Simulation summary

Ca₂Ga₃Ir₂Sn (Cm), 119Sn Mössbauer spectroscopy
functional: r2SCAN
isomer shift (IS) at the Sn site relative to CaSnO₃ or SnO₂: 1.78 mm/s
quadrupole splitting (QS) at the Sn site: -0.95 mm/s
Sn-site V_zz: 11.4 ×10²¹ V/m²
tin electric field gradient (EFG) asymmetry parameter: 0.08